Calculated properties

| formula | symmetry | method | result |
|---|---|---|---|
| InP | Pa-3 | GFN1-xTB (tight binding) | conventional cell volume 382.5 Å³; number of formula units Z 8 |
| InGa3Sb3As | Amm2 | PBE | volume of the unit cell 479.9 Å³; number of formula units Z 2; volume per atom 29.99 Å³ |
| MgZn2O3 | I-4m2 | LDA | unit-cell volume 136.9 Å³; number of formula units Z 2; volume per atom 11.41 Å³ |
| LuCuNCl | P3m1, no. 156 | revPBE | unit-cell volume (Z = 1) 73.80 Å³ |